Computed values

## (110) orthorhombic GeS2 surface [#43]
r2SCAN results
γ_surf: 0.3 J/m2

## (11-20) trigonal NiAgBi2 surface [#164], d_slab = 12.9 Å
PBEsol results
γ_surf: 0.8 J/m2

## (10-12) hexagonal WMoTe4 surface [#187]
r²SCAN+rVV10 results
remark: may be polar
γ_surf: 0.9 J/m2

## GaO [Imm2], (110) surface, ending in O over Ga
r2SCAN results
γ_surf: 1.1 J/m2

## (010) orthorhombic AuAsTe surface [#62], d_slab = 9.0 Å
mBEEF results
remark: doubtful: it includes the strain energy of another functional's geometry
γ_surf: 0.2 J/m2

## (001) tetragonal In2SeS2 surface [#141]
r2SCAN results
γ_surf: 0.2 J/m2

## (100) tetragonal ThAu2Si2 surface [#139], d_slab = 6.5 Å
PBEsol results
γ_surf: 1.4 J/m2

## CeSI [Pbca], (001) surface, 11.1 Å film
CHGNet 0.3.0 (machine-learned potential) results
γ_surf: 0.4 J/m2